Simulation summary

Q: What does r2SCAN meta-GGA give for orthorhombic MoNi3 in Pmmn?
A: The α_V/3 at room temperature is 8.8 ppm/°C, the mean coefficient of linear thermal expansion from 300 to 1000 K is 9.4 ppm/°C, the full-QHA average linear expansion coefficient α at room temperature is 9.2 ppm/°C, the electronic contribution to the thermal expansion coefficient is 0.1 ppm/°C, the average Gruneisen parameter at room temperature is 1.95 and the (∂P/∂T)_V at room temperature is 6.6 MPa/K.

Task: estimate the r2SCAN + spin-orbit coupling result for Cu2CdGeSeS3 in Cm (remark: The undoped crystal's own electrons and holes change the coefficient by 10 μV/K or more up to 10¹⁸ per cm³ at 600 K and up to 10¹⁹ at 900 K, and the second set's often at heavier doping and lower temperature too. Those values, of which some even have their sign reversed, hang on the gap, and on giving electrons and holes the same relaxation time. r2SCAN usually makes a gap too narrow. HSE06 gives these bands a gap of 1.40 eV).
Answer: Seebeck coefficient S of the undoped material in its most conductive direction at 600 K -356 μV K⁻¹, Seebeck coefficient S of the undoped material in its most conductive direction at 900 K -236 μV K⁻¹, 600 K undoped thermopower along the axis of second-highest σ -303 μV K⁻¹, 900 K undoped thermopower along the axis of second-highest σ -188 μV K⁻¹, Seebeck coefficient α without doping (third most conductive axis, T = 600 K) -355 μV K⁻¹ and Seebeck coefficient α without doping (third most conductive axis, T = 900 K) -223 μV K⁻¹

Q: What does r2SCAN meta-GGA give for Li3Sc2HfS6 in C2/m?
A: The d_NN(Hf–S) is 2.56 Å, the d_NN(Sc–S) is 2.59 Å and the d_NN(Li–S) is 2.62 Å.

Q: What does r2SCAN + spin-orbit coupling give for monoclinic Ca2ScRuO6 in P21/c?
A: The magnetic anisotropy constant K is 0.21 MJ/m³ and the magnetic anisotropy energy (MAE) is 0.16 meV per magnetic atom.

Q: What does HSE06 hybrid DFT give for orthorhombic C6H8MnO4S2 in P21212?
A: The computed band gap is 4.9 eV.

Task: estimate the r2SCAN meta-GGA result for YCrO4F in C2/m.
Answer: density 3.56 g/cm3, energy relative to competing phases 4 meV per atom and cohesive energy (E_coh) 5.70 eV atom⁻¹

Q: What does rVV10 give for a nanosheet of NiO2 (two monolayers stacked with a 180° twist, oxygen above oxygen)?
A: The binding energy per unit area between the two layers is 0.276 J/m^2.

Q: What does r2SCAN meta-GGA give for TaNbW in Fmm2?
A: The ρλ figure of merit along the worst transport axis is 6.81 ×10⁻¹⁶ Ω m².

Q: What does HSE06 hybrid DFT give for monoclinic Ba2TiO4 in P21/c (temperature: 300)?
A: The BTE-predicted c-direction phonon thermal conductivity κ_ph at room temperature in HSE06 is 0.95 W/m-K.

Q: What does r2SCAN+U give for tetragonal La2CoO4 in I4/mmm?
A: The n(La 5d) per atom summed over filled states is 1.2, the centroid of the occupied La 5d PDOS (E_VBM = 0) is -3.69 eV, the n(La 4f) per atom summed over filled states is 0.2, the centroid of the occupied La 4f PDOS (E_VBM = 0) is -2.80 eV, the n(Co 3d) per atom summed over filled states is 7.2 and the centroid of the occupied Co 3d PDOS (E_VBM = 0) is -2.62 eV.

Task: estimate the r2SCAN meta-GGA result for Bi2W2O9 in Pbcn (at 300 K).
Answer: lattice thermal conductivity along the a axis 1.2 W/m-K, b-direction phonon thermal conductivity k_ph 2.1 W/m-K and c-axis phonon thermal conductivity k_ph 2.7 W/m-K

Task: estimate the r2SCAN + spin-orbit coupling result for Y3Fe in Cmcm.
Answer: orbital moment of Fe for c-axis magnetisation 0.047 μ_B

Q: What does r2SCAN meta-GGA give for rhombohedral ZrTiN2 in R-3m?
A: The abs(C_Q) for Ti is 0.293 MHz, the highest-frequency Ti NQR line is 0.063 MHz, the electric field gradient V_zz at N is -0.04 ×10²¹ V/m², the η of the EFG at N is 0.00, the abs(C_Q) for N is 0.022 MHz and the highest-frequency N NQR line is 0.016 MHz.

Q: What does r2SCAN+U give for orthorhombic MoO2 in Pnma?
A: The modulus of elasticity in shear is 79 GPa and the Young's modulus is 206 GPa.

Task: estimate the r2SCAN meta-GGA result for monoclinic Ti4RhPt3 in Pm.
Answer: average volume of titanium atoms by Bader partitioning 9.7 Å3, average volume of rhodium atoms by Bader partitioning 20.2 Å3 and average volume of platinum atoms by Bader partitioning 22.6 Å3

Q: What does r2SCAN+rVV10 give for C4H6ClLiO6 in P-1?
A: The conduction-band effective mass is 6.00 m₀.

Q: What does r2SCAN meta-GGA give for hexagonal LaNi6Si4 in P-6m2?
A: The modulus of elasticity in shear is 74.9 GPa, the Young's modulus is 197 GPa, the Poisson coefficient is 0.31, the density is 7.01 g/cm3, the bulk modulus of elasticity is 175 GPa and the universal anisotropy is 0.06.

Task: estimate the r2SCAN + spin-orbit coupling result for electron transport in monoclinic CdP4 in P21/c (remark: The undoped crystal's own electrons and holes change the coefficient by 10 μV/K or more up to 10¹⁸ per cm³ at 600 K and up to 10¹⁹ at 900 K, and the second set's often at heavier doping and lower temperature too. Those values hang on the gap, and on giving electrons and holes the same relaxation time. r2SCAN usually makes a gap too narrow. HSE06 gives these bands a gap of 1.03 eV).
Answer: thermoelectric power at 600 K and a carrier density of 1e+18 cm⁻³ -568 μV K⁻¹, thermoelectric power at 600 K and a carrier density of 1e+19 cm⁻³ -395 μV K⁻¹, thermoelectric power at 600 K and a carrier density of 1e+20 cm⁻³ -210 μV K⁻¹ and thermoelectric power at 600 K and a carrier density of 1e+21 cm⁻³ -69 μV K⁻¹

Task: estimate the r2SCAN meta-GGA result for rhombohedral EuPtH6 in R-3m.
Answer: spectral reflectance R(λ) at 450 nm 17 %, spectral reflectance R(λ) at 550 nm 16 %, spectral reflectance R(λ) at 633 nm 14 % and spectral reflectance R(λ) at 650 nm 14 %

Q: What does r2SCAN+rVV10 give for monoclinic AgVTe4 in C2/m?
A: The avg. Bader charge (Ag) is 0.12 e, the avg. Bader charge (V) is 1.15 e and the avg. Bader charge (Te) is -0.32 e.

Task: estimate the GGA-PBEsol result for BaCa2LaAu in P4/mmm.
Answer: lowest Γ-point phonon frequency excluding acoustic modes (imaginary reported as negative) 22.82 cm⁻¹

Task: estimate the r2SCAN meta-GGA result for orthorhombic YMoN3 in Cmcm.
Answer: average volume per atom 14 A^3/atom

Q: What does r2SCAN with HSE06 band edges give for a Cr_Al center in triclinic Ba3Al4O9 in P-1 (Wyckoff position 2i (0.26, 0.72, 0.43), at the chemical potential limit that most favours the defect)?
A: The defect formation energy at the valence band maximum (q = +2) is -3.39 eV, the defect formation energy at the valence band maximum (q = +1) is -2.16 eV, the defect formation energy at the valence band maximum (q = 0) is 1.46 eV, the defect formation energy at the valence band maximum (q = -1) is 5.98 eV and the defect formation energy at the valence band maximum (q = -2) is 11.21 eV.

Task: estimate the GGA-PBEsol result for orthorhombic IrCu in Pmmn.
Answer: average volume per atom 13 A^3/atom

Task: estimate the r2SCAN meta-GGA result for Pt substituting for Ru in a sheet of RuI3 (1 in 8).
Answer: WF 5.4 eV

Task: estimate the r2SCAN meta-GGA result for tetragonal Y4Co3Ga16 in P4/mmm.
Answer: proportion of the positive part of the thermal expansion coefficient α at room temperature cancelled by phonons with Grüneisen parameter γ < 0, from the r2SCAN functional 0.00 % and fully quasi-harmonic mean linear thermal expansivity at room temperature computed with r2SCAN 13.7 ppm/°C

Q: What does r2SCAN+rVV10 give for monoclinic Rb2SiS3 in C2/m (at 300 kelvin)?
A: The median mean free path of heat-carrying phonons is 8.9 nm, the median group velocity v_g of the heat carriers is 1.9 km s⁻¹ and the median lifetime of heat-carrying phonons is 3.7 ps.

Q: What does r2SCAN meta-GGA give for tetragonal Rb8Ta6O19 in I4/m?
A: The depth of the electron polaron state below the conduction band minimum is 0.73 eV, the E_ST (electron) is 0.05 eV and the energy level below the CBM of an electron self-trapped on Ta is 0.00 eV.

Task: estimate the r2SCAN+U result for Cu2FeSbO6 in P1.
Answer: electric field gradient V_zz at Fe -2.48 ×10²¹ V/m², η of the EFG at Fe 0.67, electric field gradient V_zz at Sb -2.97 ×10²¹ V/m², η of the EFG at Sb 0.52, abs(C_Q) for Sb 39.0 MHz and highest-frequency Sb NQR line 11.2 MHz

Task: estimate the HSE06 hybrid DFT result for cubic LaAlO3.
Answer: computed lowest direct bandgap 5.03 eV, density 6.59 g/cm3 and energy relative to competing phases -40 meV per atom
Measurements on LaAlO3 (perovskite, R-3c) find a band gap of 5.6 eV and a density of 6.532 g/cm³ (from unit-cell volume).

Task: estimate the r2SCAN meta-GGA result for CsGa(SeO3)2 in C2/m.
Answer: static dielectric constant κ 9

Task: estimate the r2SCAN meta-GGA result for a neutral V_B center (site 1 of 2) in monoclinic InB4Sb5 in Cm (30 atoms per supercell).
Answer: electronic density of states near the Fermi level (within about 0.4 eV) 0.155 states/eV per atom